Simulation summary

With r2SCAN+rVV10, we obtain for Ag$_{3}$Sb$_{2}$Y (P4/nmm) a total magnetic moment per formula unit of 0.00 Bohr magnetons.

With DFT (PBEsol), we obtain for Ge$_{3}$Ta$_{3}$TiV$_{2}$ (Amm2) (remark: another spin order may be lower) a total magnetic moment per formula unit of 2.21 Bohr magnetons.

Calculations on Hf2SiAs3 (P-4m2) with DFT (r2SCAN) yield a total magnetic moment per formula unit of 0.00 Bohr magnetons.

With DFT (r2SCAN), we obtain for C$_{3}$HfNbTa (Imm2) a total magnetic moment per formula unit of 0.00 Bohr magnetons.

With r2SCAN+rVV10, we obtain for LiPdSnY (F-43m) a total magnetic moment per formula unit of 0.00 Bohr magnetons.

With DFT (r2SCAN), we obtain for zircon-type yttrium chromate(V) a total magnetic moment per formula unit of 1.00 Bohr magnetons.

With DFT (PBEsol), we obtain for Fe$_{2}$OY (Imma) (remark: another spin order may be lower) a total magnetic moment per formula unit of 0.61 Bohr magnetons.

Calculations on InNbSn (P2$_{1}$/c) with DFT (r2SCAN) yield a total magnetic moment per formula unit of 0.00 Bohr magnetons.